Simulation summary

Ba2TeO5 [C2] / r2SCAN shifted to the HSE06 gap / photon energy at which the direct absorption coefficient reaches 1 μm⁻¹: 4.85 eV / computed E_onset − Eg: 0.73 eV / photon energy at which the direct absorption coefficient reaches 10 μm⁻¹: 5.52 eV / direct contribution to the absorption coefficient at 589 nm: 0.00 per μm / limiting efficiency of a 0.5-micrometre-thick solar cell based on the direct absorption spectrum: 0.0 %
Sr2CaCl6 [P42/mnm, no. 136] / r2SCAN+rVV10 shifted to the HSE06 gap / photon energy at which the direct absorption coefficient reaches 1 μm⁻¹: 7.02 eV / computed E_onset − Eg: 0.28 eV / photon energy at which the direct absorption coefficient reaches 10 μm⁻¹: 7.69 eV / direct contribution to the absorption coefficient at 589 nm: 0.00 per μm / limiting efficiency of a 0.5-micrometre-thick solar cell based on the direct absorption spectrum: 0.0 %
monoclinic celsian BaAl2Si2O8 / r2SCAN shifted to the HSE06 gap / photon energy at which the direct absorption coefficient reaches 1 μm⁻¹: 7.54 eV / computed E_onset − Eg: 0.89 eV / photon energy at which the direct absorption coefficient reaches 10 μm⁻¹: 8.21 eV / direct contribution to the absorption coefficient at 589 nm: 0.00 per μm / limiting efficiency of a 0.5-micrometre-thick solar cell based on the direct absorption spectrum: 0.0 %
NaLiCeCl6 [P-31c] / r2SCAN+rVV10 shifted to the HSE06 gap / photon energy at which the direct absorption coefficient reaches 1 μm⁻¹: 3.33 eV / computed E_onset − Eg: 0.15 eV / photon energy at which the direct absorption coefficient reaches 10 μm⁻¹: 3.38 eV / direct contribution to the absorption coefficient at 589 nm: 0.00 per μm / limiting efficiency of a 0.5-micrometre-thick solar cell based on the direct absorption spectrum: 2.3 %
Bi7Nb3O18 [P1, no. 1] / r2SCAN shifted to the HSE06 gap / photon energy at which the direct absorption coefficient reaches 1 μm⁻¹: 3.61 eV / computed E_onset − Eg: 0.36 eV / photon energy at which the direct absorption coefficient reaches 10 μm⁻¹: 4.14 eV / direct contribution to the absorption coefficient at 589 nm: 0.00 per μm / limiting efficiency of a 0.5-micrometre-thick solar cell based on the direct absorption spectrum: 0.9 %
FrRb3I4 [Cmmm, no. 65] / r2SCAN+rVV10 shifted to the HSE06 gap / photon energy at which the direct absorption coefficient reaches 1 μm⁻¹: 4.80 eV / computed E_onset − Eg: 0.03 eV / photon energy at which the direct absorption coefficient reaches 10 μm⁻¹: 5.59 eV / direct contribution to the absorption coefficient at 589 nm: 0.00 per μm / limiting efficiency of a 0.5-micrometre-thick solar cell based on the direct absorption spectrum: 0.0 %
β-LaB5O9 / r2SCAN shifted to the HSE06 gap / photon energy at which the direct absorption coefficient reaches 1 μm⁻¹: 7.52 eV / computed E_onset − Eg: 0.06 eV / photon energy at which the direct absorption coefficient reaches 10 μm⁻¹: 7.87 eV / direct contribution to the absorption coefficient at 589 nm: 0.00 per μm / limiting efficiency of a 0.5-micrometre-thick solar cell based on the direct absorption spectrum: 0.0 %
C17H14FIO2S [P-1] / r2SCAN+rVV10 shifted to the HSE06 gap / photon energy at which the direct absorption coefficient reaches 1 μm⁻¹: 3.52 eV / computed E_onset − Eg: 0.01 eV / photon energy at which the direct absorption coefficient reaches 10 μm⁻¹: 3.52 eV / direct contribution to the absorption coefficient at 589 nm: 0.00 per μm / limiting efficiency of a 0.5-micrometre-thick solar cell based on the direct absorption spectrum: 1.2 %
Cs2ThBr2Cl4 [C2/m] / r2SCAN+rVV10 shifted to the HSE06 gap / photon energy at which the direct absorption coefficient reaches 1 μm⁻¹: 5.98 eV / computed E_onset − Eg: 0.17 eV / photon energy at which the direct absorption coefficient reaches 10 μm⁻¹: 6.03 eV / direct contribution to the absorption coefficient at 589 nm: 0.00 per μm / limiting efficiency of a 0.5-micrometre-thick solar cell based on the direct absorption spectrum: 0.0 %
Tl2PbPaBr8 [P2/m, no. 10] / r2SCAN+rVV10 shifted to the HSE06 gap / photon energy at which the direct absorption coefficient reaches 1 μm⁻¹: 4.48 eV / computed E_onset − Eg: 1.27 eV / photon energy at which the direct absorption coefficient reaches 10 μm⁻¹: 5.57 eV / direct contribution to the absorption coefficient at 589 nm: 0.00 per μm / limiting efficiency of a 0.5-micrometre-thick solar cell based on the direct absorption spectrum: 0.1 %
C20H34N4O4S2 [P-1, no. 2] / r2SCAN+rVV10 shifted to the HSE06 gap / photon energy at which the direct absorption coefficient reaches 1 μm⁻¹: 4.25 eV / computed E_onset − Eg: 0.09 eV / photon energy at which the direct absorption coefficient reaches 10 μm⁻¹: 4.48 eV / direct contribution to the absorption coefficient at 589 nm: 0.00 per μm / limiting efficiency of a 0.5-micrometre-thick solar cell based on the direct absorption spectrum: 0.0 %
C9H25NOPbSi2 [P-1, no. 2] / r2SCAN+rVV10 shifted to the HSE06 gap / photon energy at which the direct absorption coefficient reaches 1 μm⁻¹: 4.47 eV / computed E_onset − Eg: 0.07 eV / photon energy at which the direct absorption coefficient reaches 10 μm⁻¹: 4.52 eV / direct contribution to the absorption coefficient at 589 nm: 0.00 per μm / limiting efficiency of a 0.5-micrometre-thick solar cell based on the direct absorption spectrum: 0.0 %